DFT results

r2SCAN meta-GGA gives ekanite (Ca2ThSi8O20) a C_V at 50 K of 81 J/(mol K), a C_V at 100 K of 198 J/(mol K), a C_V at 200 K of 384 J/(mol K), a C_V at 298 K of 499 J/(mol K), a C_V at 600 K of 663 J/(mol K) and a C_V at 1000 K of 728 J/(mol K).